First-principles data

- P21/m HfTe3(001) on F-43m CdTe(110): r2SCAN+rVV10 minimum atom–atom distance between film and substrate 3.68 Å, interface dipole 0.00 eV
- monoclinic Pd5B2(100)/hexagonal GaN(11-20): r2SCAN+rVV10 minimum atom–atom distance between film and substrate 1.45 Å, interface dipole 0.351 eV
- I41/amd MoB(001) on Fm-3m CaO(100): r2SCAN+rVV10 minimum atom–atom distance between film and substrate 2.02 Å, interface dipole 2.27 eV
- NaCl-type NdSb(100)/cubic KCl(100): r2SCAN+rVV10 minimum atom–atom distance between film and substrate 3.14 Å, interface dipole 2.00 eV
- hexagonal close-packed Lu(0001)/chalcopyrite AgInTe2(110): r2SCAN+rVV10 minimum atom–atom distance between film and substrate 2.87 Å, interface dipole -0.76 eV
- D03 Fe3Si(110)/pyrochlore-type La2Zr2O7(110): r2SCAN+rVV10 minimum atom–atom distance between film and substrate 2.07 Å, interface dipole 2.03 eV
- Pm-3m RuAl(110) on P63mc AlN(11-20), fit 2: r2SCAN+rVV10 minimum atom–atom distance between film and substrate 1.92 Å, interface dipole 0.550 eV
- cubic MgAl2O4(100)/tetragonal AgAlS2(101): r2SCAN+rVV10 minimum atom–atom distance between film and substrate 1.76 Å
- orthorhombic NiGe(001)/cubic CaO(100): r2SCAN+rVV10 minimum atom–atom distance between film and substrate 1.92 Å, interface dipole 2.52 eV
- bct Pa(110)/low-temperature CrI3(0001): r2SCAN+rVV10 minimum atom–atom distance between film and substrate 3.12 Å, interface dipole -1.63 eV
- hexagonal TaB2(10-11)/t-HfO2(100): r2SCAN+rVV10 minimum atom–atom distance between film and substrate 2.04 Å, interface dipole 1.52 eV
- Pm-3m ScAl3(100) on P-3m1 SrMg2Sb2(0001): r2SCAN+rVV10 minimum atom–atom distance between film and substrate 2.72 Å, interface dipole 0.40 eV